Simulation summary

CuHf<sub>2</sub>S<sub>4</sub> [Fd-3m] was studied in r2SCAN, where its elastic constant (C11) equals 143 GPa, its elastic constant (C12) equals 76.5 GPa and its elastic constant (C44) equals 39.9 GPa.
CaYIr<sub>4</sub> [F-43m] was studied in TM, where its formation energy equals -0.6 eV per atom.
Within r²SCAN+rVV10, AgGaSiSe<sub>4</sub> [I-4] (at 300 K) is found to have a lattice thermal conductivity (a) of 2.2 W/(m K), a lattice thermal conductivity (b) of 2.2 W/(m K) and a lattice thermal conductivity (c) of 2.3 W/(m K).
P42/mnm RuO2(100) on Pm-3m NdHg(110) was studied in r²SCAN+rVV10, where its work of separation equals 3.34 J/m², its shortest distance across equals 2.25 Å and its contact potential equals 2.31 eV.
Within r2SCAN, ScTiSb [P4/nmm] is found to have a shear modulus of 48.1 GPa, a Young's modulus of 123 GPa, a Poisson ratio of 0.28, a density of 5.66 g/cm³, a hydrostatic bulk modulus of 94.6 GPa and a universal anisotropy index of 1.0.
Within r2SCAN, Sc2Mg2CuAgAu2 [P-4m2] is found to have an elastic constant (C11) of 157 GPa, an elastic constant (C12) of 49.6 GPa, an elastic constant (C13) of 81.5 GPa, an elastic constant (C33) of 125 GPa, an elastic constant (C44) of 54.5 GPa and an elastic constant (C66) of 22.9 GPa.
Zn on Cd's site in CdZn2S3 [Cc] (in the growth that favours it most) was studied in r²SCAN with HSE06 band edges, where its formation energy with Fermi level at valence band top (charge +2) equals 0.79 eV and its formation energy with Fermi level at valence band top (charge 0) equals 0.03 eV.
Within r2SCAN, Sc2Co2Ga [Immm] is found to have a net magnetic moment of 0.0 μB per atom.
Mo<sub>2</sub>CrSi<sub>6</sub> [C222] was studied in r2SCAN, where its calculated least direct gap equals 0.48 eV.
IrCo2Ni2Si10 [R3m] was studied in MACE-MPA-0 (machine-learned potential), where its elastic constant C44 equals 53.00 GPa, its Poisson's ratio (Hill average) equals 0.365, its longitudinal speed of sound in a polycrystal equals 6.602 km/s, its transverse speed of sound in a polycrystal equals 3.044 km/s and its elastic Debye temperature equals 427.4 K.
C<sub>18</sub>H<sub>6</sub>Ca<sub>3</sub>O<sub>12</sub> [R-3] was studied in r²SCAN+rVV10, where its field gradient Vzz (H) equals 2.81 ×10²¹ V/m², its field gradient's asymmetry (H) equals 0.01, its quadrupole coupling size (H) equals 0.194 MHz and its highest NQR line (H) equals 0.146 MHz.
Within r²SCAN+rVV10, CuAs7PS7Cl [P21/c] is found to have a field gradient Vzz (Cu) of -0.64 ×10²¹ V/m², a field gradient's asymmetry (Cu) of 0.57, a quadrupole coupling size (Cu) of 3.38 MHz, a highest NQR line (Cu) of 1.78 MHz, a field gradient Vzz (P) of -10.8 ×10²¹ V/m² and a field gradient's asymmetry (P) of 0.02.